| Crystal | Space group | Functional | Result |
|---|---|---|---|
| CmSbS | P4/nmm | r2SCAN meta-GGA | unit-cell volume (6 atoms) 148.4 Å³ |
| Co4Ru | I4/m | PET-OMat-S (machine-learned potential) | cell volume 113.7 Å³; number of formula units Z 2 |
| Br2H5N | Imm2 | rVV10 | unit cell volume 253.1 Å³; number of atoms in the cell 16 |
| SeTeZr2 | Imma | HISS | volume of the conventional unit cell 394.7 Å³; number of atoms in the cell 16 |
| CrB-type zirconium monosilicide | - | DFT (PBE) | unit cell volume (Z = 4) 141.7 Å³ |
| CoGeTi | P6_3/mmc | PET-OMat-S (machine-learned potential) | cell volume 81.26 Å³; number of formula units Z 2; volume per atom 13.54 Å³ |
| CN | Pnnm | r2SCAN meta-GGA | unit cell volume (Z = 4) 49.20 Å³ |
| Cl6CsMnSb | P312 | r²SCAN+U+rVV10 | unit cell volume 301.9 Å³; number of atoms in the cell 9 |
| F10Hf2O2Rb4 | Pnnm | r²SCAN+rVV10 | cell volume V (36 atoms) 563.0 Å³ |
| Co4Nb2O9 | P-3c1 | HSE06 hybrid DFT | cell volume V (30 atoms) 326.1 Å³ |
| PdPtTiZn | I-4m2 | DFT (PBEsol) | unit cell volume (Z = 2) 114.6 Å³; volume per atom 14.33 Å³ |
| CaLa2Zn2 | P4/mbm | r2SCAN meta-GGA | cell volume 293.7 Å³; number of atoms in the cell 10; volume per atom 29.37 Å³ |